1. CoWO₃F₂ (Cmcm, #63): r²SCAN+U maximum local spin magnetic moment μ_spin within a sphere 2.59 μB, energy of the lowest competing magnetic order relative to the lowest altermagnetic order -2.3 meV per magnetic atom
2. BiCrGeO₆ (P4₂nm, #102): r²SCAN+U maximum local spin magnetic moment μ_spin within a sphere 2.40 μB, avg. spin splitting (VBM − 1 eV to VBM) 0.043 eV, average spin splitting within 1 eV above the conduction band minimum 0.020 eV, energy of the lowest competing magnetic order relative to the lowest altermagnetic order 0.0 meV per magnetic atom
3. MnNbF₆ (P1̄, #2): r²SCAN+U maximum local spin magnetic moment μ_spin within a sphere 4.25 μB
4. V₆InGe (Pm3̄, #200): r2SCAN maximum local spin magnetic moment μ_spin within a sphere 1.32 μB